Computed values

[r2SCAN meta-GGA] tetragonal V₂Co₉Ni in P4/mmm: cell volume per atom = 11 A^3/atom
[r2SCAN meta-GGA] triclinic Li₄NbO₅ in P1: cell volume per atom = 10 A^3/atom
[SevenNet-0 (machine-learned potential)] trigonal Co₂Pt₇ in P-31m: cell volume per atom = 15 A^3/atom
[SevenNet-l3i5 (machine-learned potential)] K2NaCuF6 in Fm-3m (remark: not the ground state): cell volume per atom = 15 A^3/atom
[rev-vdW-DF2] rhombohedral MnBr₃ (manganese(III) bromide) in R-3, non-spin-polarized: cell volume per atom = 24 A^3/atom
[r²SCAN+U] tetragonal K₂FeV₂O₇ in P-42₁m: cell volume per atom = 17 A^3/atom
[r2SCAN meta-GGA] Ti3Si in Cmcm: cell volume per atom = 16 A^3/atom
[GGA-PBEsol] In2Tl2Al3P7 in R3m: cell volume per atom = 24 A^3/atom
[r²SCAN+U] CaCo(AsO4)F in C2/c: cell volume per atom = 12 A^3/atom
[GGA-PBEsol] trigonal TiCo₂IrSi₅ in P3m1: cell volume per atom = 14 A^3/atom
[r²SCAN+U] tetragonal SrCaMnO₄ in I4mm: cell volume per atom = 12 A^3/atom
[r2SCAN meta-GGA] Ge₀.₈₈₁Ti₀.₁₁₉O₂ in P4₂/mnm, random solid solution: cell volume per atom = 9 A^3/atom
[GGA-PBEsol] MgScCuZn in F-43m: cell volume per atom = 16 A^3/atom
[r2SCAN meta-GGA] CaTaIr2Al in I-4m2: cell volume per atom = 19 A^3/atom
[r²SCAN+U+rVV10] monoclinic CdFe₂I₈ in C2/m: cell volume per atom = 39 A^3/atom
[r2SCAN meta-GGA] tetragonal WRh₈ in I4/mmm: cell volume per atom = 14 A^3/atom